Computed values

SrPtF6 [P-31c]; r2SCAN meta-GGA; heat of formation -2.60 eV/atom
Cd5 Hg3 S7 Se1 [P3m1]; PET-MAD-S 1.6 (machine-learned potential); cell volume per atom 26.1 Å3/atom
Ba7 Br1 Cl1 F12 [P-6]; r2SCAN meta-GGA; effective hole mass along the crystallographic c axis 1.1 m_e
magnesium niobium carbide MgNb2C [P63/mmc]; r2SCAN meta-GGA; interband imaginary permittivity ε″ at 3 eV 11; interband imaginary permittivity ε″ at 5 eV 9.3
Ca2PdO4 [Pbam], O vacancy, site 4g at 0.21 0.05 0; r2SCAN with HSE06 band edges (remark: further charges may be stable); no-phonon line energy for hole trapping by the defect in charge state -1 1.65 eV; Franck–Condon relaxation energy on hole trapping by the -1 charge state 0.55 eV; classical hole capture barrier (q = -1) 0.55 eV; luminescence band maximum for radiative capture of a hole by the defect with charge -1 1.10 eV
P1 Ru2 Si1 Sr1 (100) surface [I4mm], 8.2 Å film; HSEsol; density of states within about 0.2 eV of the Fermi energy 0.406 states/eV per atom
Li2La3CmSb2O12 [P1]; r2SCAN meta-GGA; occupation n_2p per O atom 4.9; centroid of the occupied O 2p PDOS (E_VBM = 0) -2.10 eV
As1 Co4 P3 [Pm]; r2SCAN meta-GGA; mean Bader effective charge Q_B of Co 0.23 e; mean Bader effective charge Q_B of As -0.11 e; mean Bader effective charge Q_B of P -0.27 e
molybdenum(IV) telluride (MoTe2) [R-3m]; r2SCAN+rVV10; shear modulus of elasticity 23 GPa; Young's modulus of elasticity 57 GPa
C4H8Br2CuN2O4 [C2/c]; r2SCAN+rVV10; elastic constant C11 39.3 GPa; elastic constant C12 16.5 GPa; elastic constant C13 15.7 GPa; elastic constant C22 37.2 GPa; elastic constant C23 17.7 GPa; elastic constant C33 28.0 GPa
Fe(110) coating on caesium chloride-structured RuSi(110); r2SCAN+rVV10; work of separation (WoS) 4.49 J m⁻²; adhesion work (no more than twice the surface energy of the metal) 4.49 J m⁻²; θ_c 54 degrees; interlayer distance at the interface 1.99 Å
SrMgZnAl2 intermetallic [Imm2]; r2SCAN meta-GGA; position of the reflectivity dip 470 nm; minimum reflectance of the dip 53 %